CsZnBP$_2$O$_8$ (P$\bar{1}$), temp. 300 K
functional: r²SCAN
frequency at 50% cumulative lattice thermal conductivity: 40 cm⁻¹
frequency at 90% cumulative lattice thermal conductivity: 526 cm⁻¹

Sr7Zr(BO3)6 (R-3), at 300 K
functional: r²SCAN
frequency at 50% cumulative lattice thermal conductivity: 37 cm⁻¹
frequency at 90% cumulative lattice thermal conductivity: 175 cm⁻¹

Li$_2$TeO$_3$ (C2/c), temp. 600 K
functional: r2SCAN+rVV10
frequency at 50% cumulative lattice thermal conductivity: 60 cm⁻¹
frequency at 90% cumulative lattice thermal conductivity: 275 cm⁻¹

Sr$_2$BiAlS$_5$ (Cmc2$_1$), temp. 600 K
functional: r²SCAN
frequency at 50% cumulative lattice thermal conductivity: 39 cm⁻¹
frequency at 90% cumulative lattice thermal conductivity: 234 cm⁻¹

Pd$_3$As$_2$S$_8$ (P$\bar{3}$m1), temp. 600 K
functional: r2SCAN+rVV10
frequency at 50% cumulative lattice thermal conductivity: 27 cm⁻¹
frequency at 90% cumulative lattice thermal conductivity: 115 cm⁻¹

Gd$_2$W$_2$O$_9$ (P2$_1$/c), temp. 300 K
functional: r²SCAN
frequency at 50% cumulative lattice thermal conductivity: 47 cm⁻¹
frequency at 90% cumulative lattice thermal conductivity: 146 cm⁻¹

Mg2CrV3O8 (R-3), at 300 K
functional: r2SCAN+U
frequency at 50% cumulative lattice thermal conductivity: 92 cm⁻¹
frequency at 90% cumulative lattice thermal conductivity: 197 cm⁻¹

VP$_2$O$_7$ (C2/c), temp. 300 K
functional: r2SCAN+U
frequency at 50% cumulative lattice thermal conductivity: 69 cm⁻¹
frequency at 90% cumulative lattice thermal conductivity: 344 cm⁻¹

Na$_2$MgSiO$_4$ (Pc), temp. 300 K
functional: r²SCAN
frequency at 50% cumulative lattice thermal conductivity: 65 cm⁻¹
frequency at 90% cumulative lattice thermal conductivity: 168 cm⁻¹

LaAu$_2$O$_4$ (C2/c), temp. 300 K
functional: r²SCAN
frequency at 50% cumulative lattice thermal conductivity: 50 cm⁻¹
frequency at 90% cumulative lattice thermal conductivity: 108 cm⁻¹

SrGeS$_2$ (Pmc2$_1$), temp. 600 K
functional: r²SCAN
frequency at 50% cumulative lattice thermal conductivity: 52 cm⁻¹
frequency at 90% cumulative lattice thermal conductivity: 147 cm⁻¹

Fe$_3$Ga$_4$ (C2/m), temp. 600 K
functional: r²SCAN
frequency at 50% cumulative lattice thermal conductivity: 45 cm⁻¹
frequency at 90% cumulative lattice thermal conductivity: 168 cm⁻¹

K$_2$LiMnO$_4$ (C2/m), temp. 300 K
functional: r2SCAN+U
frequency at 50% cumulative lattice thermal conductivity: 58 cm⁻¹
frequency at 90% cumulative lattice thermal conductivity: 165 cm⁻¹

SrLa$_2$ZrO$_6$ (R3), temp. 600 K
functional: r²SCAN
frequency at 50% cumulative lattice thermal conductivity: 47 cm⁻¹
frequency at 90% cumulative lattice thermal conductivity: 116 cm⁻¹

Sr2FeAsO6 (Fm-3m), at 300 K
functional: r2SCAN+U
frequency at 50% cumulative lattice thermal conductivity: 110 cm⁻¹
frequency at 90% cumulative lattice thermal conductivity: 260 cm⁻¹

manganite (MnO(OH)), temp. 300 K
functional: r2SCAN+U
frequency at 50% cumulative lattice thermal conductivity: 101 cm⁻¹
frequency at 90% cumulative lattice thermal conductivity: 229 cm⁻¹